Calculated properties

compound & space group & functional & calculated absorption onset energy minus bandgap [eV] & direct absorption onset at α = 10 μm⁻¹ [eV] & direct absorption coefficient at 589 nm [per μm] & maximum theoretical PV efficiency for a 0.5-micrometer-thick absorber (direct absorption only) [%] \\
\hline
Rb$_2$OsBr$_2$Cl$_4$ & Fmmm, no. 69 & r2SCAN+rVV10 shifted to the HSE06 gap & 1.23 & 2.71 & 0.31 & 6.5 \\
Sr$_5$As$_3$F & I4/mcm, no. 140 & r2SCAN+rVV10 shifted to the HSE06 gap & 0.21 & 2.26 & 7.2 & 27.2 \\